Calculated properties

## intermetallic Au5Ni (P4/mmm, No. 123)
EAM (force field) results
wavenumber of the lowest-lying optical phonon at the Brillouin zone centre (negative if imaginary): 43.66 cm-1

## ordered CdGeAs1.5P0.5 (C2, No. 5), phosphorus vacancy defect
r²SCAN+rVV10 with HSE06 band edges results
N_unpaired (q = 0): 1
N_unpaired (q = -1): 0.00